First-principles data

nickel platinum sulfide (NiPtS$_2$) (space group Pmna) was studied in PET-MAD, harmonic, on a structure that the potential relaxed and DFT didn't, where its ratio of the lowest phonon gap's upper edge to its lower (1 if there is no gap) by a learned potential equals 1.18, its zero-point energy by a learned potential equals 46.5 meV per atom and its vibrational entropy at 298 K by a learned potential equals 107.6 J/(mol K).
ScMnCdHoO$_6$ (space group P2$_1$) was studied in PET-OMat, harmonic, on a structure that the potential relaxed and DFT didn't, where its ratio of the lowest phonon gap's upper edge to its lower (1 if there is no gap) by a learned potential equals 1.06, its zero-point energy by a learned potential equals 60.9 meV per atom and its vibrational entropy at 298 K by a learned potential equals 206 J/(mol K).
scandium niobium nitride (Sc$_3$NbN$_4$) (space group P6$_3$/mmc) was studied in PET-MAD, harmonic, on a structure that the potential relaxed and DFT didn't, where its ratio of the lowest phonon gap's upper edge to its lower (1 if there is no gap) by a learned potential equals 1, its zero-point energy by a learned potential equals 72.8 meV per atom and its vibrational entropy at 298 K by a learned potential equals 118.4 J/(mol K).
Within a learned potential, harmonic, on a structure that the potential relaxed and DFT didn't, CrNbO$_4$ (chromium orthoniobate) (space group I$\bar{4}$m2) is found to have a ratio of the lowest phonon gap's upper edge to its lower (1 if there is no gap) by a learned potential of 1.15, a zero-point energy by a learned potential of 74.0 meV per atom and a vibrational entropy at 298 K by a learned potential of 99.6 J/(mol K).
Cs2Ca3I8 (space group C2/m) was studied in a learned potential, harmonic, on a structure that the potential relaxed and DFT didn't, where its ratio of the lowest phonon gap's upper edge to its lower (1 if there is no gap) by a learned potential equals 1.46, its zero-point energy by a learned potential equals 15.9 meV per atom and its vibrational entropy at 298 K by a learned potential equals 690 J/(mol K).
magnesium zinc tin oxide (Mg$_7$Zn$_4$SnO$_{12}$) (space group P3m1) was studied in a learned potential, harmonic, on a structure that the potential relaxed and DFT didn't, where its ratio of the lowest phonon gap's upper edge to its lower (1 if there is no gap) by a learned potential equals 1, its zero-point energy by a learned potential equals 59.4 meV per atom and its vibrational entropy at 298 K by a learned potential equals 466 J/(mol K).
Within PET-MAD, harmonic, on a structure that the potential relaxed and DFT didn't, GaCdAsO (space group P$\bar{3}$) is found to have a ratio of the lowest phonon gap's upper edge to its lower (1 if there is no gap) by a learned potential of 1.03, a zero-point energy by a learned potential of 42.7 meV per atom and a vibrational entropy at 298 K by a learned potential of 127.6 J/(mol K).
strontium gallium oxide (SrGaO) (space group R$\bar{3}$m) was studied in PET-MAD, harmonic, on a structure that the potential relaxed and DFT didn't, where its ratio of the lowest phonon gap's upper edge to its lower (1 if there is no gap) by a learned potential equals 1.2, its zero-point energy by a learned potential equals 37.8 meV per atom and its vibrational entropy at 298 K by a learned potential equals 90.0 J/(mol K).
barium magnesium tin selenide (BaMgSn$_2$Se$_6$) (space group C2/c) was studied in PET-MAD, harmonic, on a structure that the potential relaxed and DFT didn't, where its ratio of the lowest phonon gap's upper edge to its lower (1 if there is no gap) by a learned potential equals 1.14, its zero-point energy by a learned potential equals 24.5 meV per atom and its vibrational entropy at 298 K by a learned potential equals 410 J/(mol K).
Ba3YIn2O4 (space group P-421m) was studied in a learned potential, harmonic, on a structure that the potential relaxed and DFT didn't, where its ratio of the lowest phonon gap's upper edge to its lower (1 if there is no gap) by a learned potential equals 1.08, its zero-point energy by a learned potential equals 35.8 meV per atom and its vibrational entropy at 298 K by a learned potential equals 351 J/(mol K).
Within PET-MAD, harmonic, on a structure that the potential relaxed and DFT didn't, calcium copper tin sulfide (CaCuSnS$_2$) (space group Pm) is found to have a ratio of the lowest phonon gap's upper edge to its lower (1 if there is no gap) by a learned potential of 1, a zero-point energy by a learned potential of 30.4 meV per atom and a vibrational entropy at 298 K by a learned potential of 173.0 J/(mol K).
aluminum chromium oxide (AlCrO$_3$) (space group R$\bar{3}$) was studied in a learned potential, harmonic, on a structure that the potential relaxed and DFT didn't, where its ratio of the lowest phonon gap's upper edge to its lower (1 if there is no gap) by a learned potential equals 1, its zero-point energy by a learned potential equals 87.2 meV per atom and its vibrational entropy at 298 K by a learned potential equals 57.5 J/(mol K).
Within PET-MAD, harmonic, on a structure that the potential relaxed and DFT didn't, barium zinc nitride (Ba$_3$Zn$_3$N$_4$) (space group C2) is found to have a ratio of the lowest phonon gap's upper edge to its lower (1 if there is no gap) by a learned potential of 1.09, a zero-point energy by a learned potential of 45.6 meV per atom and a vibrational entropy at 298 K by a learned potential of 304 J/(mol K).
Within a learned potential, harmonic, on a structure that the potential relaxed and DFT didn't, LuYO$_4$ (space group Cm) is found to have a ratio of the lowest phonon gap's upper edge to its lower (1 if there is no gap) by a learned potential of 1.52, a zero-point energy by a learned potential of 65.7 meV per atom and a vibrational entropy at 298 K by a learned potential of 114.6 J/(mol K).
Within PET-MAD, harmonic, on a structure that the potential relaxed and DFT didn't, Ca2GaSnN3 (space group Pnma) is found to have a ratio of the lowest phonon gap's upper edge to its lower (1 if there is no gap) by a learned potential of 1.02, a zero-point energy by a learned potential of 55.0 meV per atom and a vibrational entropy at 298 K by a learned potential of 157.5 J/(mol K).
barium nickel germanide (BaNi$_5$Ge$_3$) (space group Cmcm) was studied in a learned potential, harmonic, on a structure that the potential relaxed and DFT didn't, where its ratio of the lowest phonon gap's upper edge to its lower (1 if there is no gap) by a learned potential equals 1, its zero-point energy by a learned potential equals 32.5 meV per atom and its vibrational entropy at 298 K by a learned potential equals 289.8 J/(mol K).
monoclinic V$_6$C$_5$ (space group C2/m) (element: V) was studied in a learned potential, harmonic, on a structure that the potential relaxed and DFT didn't, where its ratio of the lowest phonon gap's upper edge to its lower (1 if there is no gap) by a learned potential equals 1.43, its zero-point energy by a learned potential equals 85.7 meV per atom, its vibrational entropy at 298 K by a learned potential equals 141 J/(mol K), its mean frequency of V's vibrations by a learned potential equals 304 cm⁻¹ and its root-mean-square displacement of V along one axis at 298 K by a learned potential equals 0.049 Å.
Within a learned potential, harmonic, on a structure that the potential relaxed and DFT didn't, tetragonal yttrium oxide fluoride (YOF) is found to have a ratio of the lowest phonon gap's upper edge to its lower (1 if there is no gap) by a learned potential of 1, a zero-point energy by a learned potential of 57.2 meV per atom and a vibrational entropy at 298 K by a learned potential of 63.3 J/(mol K).
Within PET-OMat, harmonic, on a structure that the potential relaxed and DFT didn't, gadolinium iridium oxide (GdIrO$_3$) (space group Cmcm) is found to have a ratio of the lowest phonon gap's upper edge to its lower (1 if there is no gap) by a learned potential of 1.1, a zero-point energy by a learned potential of 60.9 meV per atom and a vibrational entropy at 298 K by a learned potential of 107.0 J/(mol K).
Within a learned potential, harmonic, on a structure that the potential relaxed and DFT didn't, Ba2Mg(BO3)2 (space group R-3m) is found to have a ratio of the lowest phonon gap's upper edge to its lower (1 if there is no gap) by a learned potential of 1.3, a zero-point energy by a learned potential of 86.6 meV per atom and a vibrational entropy at 298 K by a learned potential of 209 J/(mol K).
palladium gallium oxide (PdGa$_2$O$_5$) (space group C2/m) was studied in PET-MAD, harmonic, on a structure that the potential relaxed and DFT didn't, where its ratio of the lowest phonon gap's upper edge to its lower (1 if there is no gap) by a learned potential equals 1.01, its zero-point energy by a learned potential equals 72.3 meV per atom and its vibrational entropy at 298 K by a learned potential equals 138.4 J/(mol K).
lead zirconium oxide (PbZrO$_4$) (space group I4$_1$/a) was studied in a learned potential, harmonic, on a structure that the potential relaxed and DFT didn't, where its ratio of the lowest phonon gap's upper edge to its lower (1 if there is no gap) by a learned potential equals 1, its zero-point energy by a learned potential equals 65.0 meV per atom and its vibrational entropy at 298 K by a learned potential equals 126.0 J/(mol K).
calcium ruthenium oxide (Ca$_2$RuO$_5$) (space group C2) was studied in PET-OMat, harmonic, on a structure that the potential relaxed and DFT didn't, where its ratio of the lowest phonon gap's upper edge to its lower (1 if there is no gap) by a learned potential equals 1.09, its zero-point energy by a learned potential equals 56.6 meV per atom and its vibrational entropy at 298 K by a learned potential equals 182.4 J/(mol K).
Within a learned potential, harmonic, on a structure that the potential relaxed and DFT didn't, manganese aluminum tantalum oxide (MnAlTaO$_5$) (space group P$\bar{1}$) is found to have a ratio of the lowest phonon gap's upper edge to its lower (1 if there is no gap) by a learned potential of 1.04, a zero-point energy by a learned potential of 72.9 meV per atom and a vibrational entropy at 298 K by a learned potential of 154.4 J/(mol K).